First-principles data

Compound; Space group; Method; Result
Al4Cu2NbW2; C2/m, #12; PBEsol; "volume of the conventional unit cell 261.2 Å³; number of atoms in the cell 18"
Ta (elemental tantalum); Fm-3m, #225; LDA; "volume of the conventional unit cell 70.96 Å³; number of atoms in the cell 4"
Cd2Te3Zn; C2, #5; PBEsol; "volume of the conventional unit cell 765.9 Å³; number of atoms in the cell 24"
HgCr2Se4 (mercury chromium selenide); Fd-3m, #227; HSE06; "volume of the conventional unit cell (Z = 8) 1266 Å³; volume per atom 22.61 Å³"
Au2SnSb; R-3m; HSE06; volume of the conventional unit cell (hexagonal axes, Z = 3) 277.2 Å³
BaO12W4; P6/mmm, #191; r²SCAN; volume of the conventional unit cell (51 atoms) 723.2 Å³
Ba6Hf5O18Ti; Cmmm, #65; r²SCAN; volume of the conventional unit cell (Z = 2) 855.6 Å³
CaAuIn; Pnma; r²SCAN+rVV10; volume of the conventional unit cell (12 atoms) 282.0 Å³
Zn2As2O7; C2/m; PET-OMat-S (machine-learned potential); volume of the conventional unit cell (Z = 2) 274.8 Å³
CoAuP; P4/nmm; r²SCAN+rVV10; "volume of the conventional unit cell (6 atoms) 82.61 Å³; volume per atom 13.77 Å³"
MoO4W; Cmmm, #65; LDA; "volume of the conventional unit cell 128.4 Å³; number of formula units Z 2"
infinite-layer CaFeO2; P4/mmm, #123; PBEsol; "volume of the conventional unit cell 45.26 Å³; number of atoms in the cell 4; volume per atom 11.32 Å³"
GeLiMn2N; P4/mmm, #123; r²SCAN; "volume of the conventional unit cell (5 atoms) 60.30 Å³; volume per atom 12.06 Å³"
AsPdRu; F-43m, #216; AM05; "volume of the conventional unit cell 185.8 Å³; number of atoms in the cell 12"
Ba2O6ScTa; P4/mmm, #123; HISS; "volume of the conventional unit cell (10 atoms) 138.1 Å³; volume per atom 13.81 Å³"
NbTa4W; C2/m, #12; r²SCAN; volume of the conventional unit cell (Z = 2) 211.6 Å³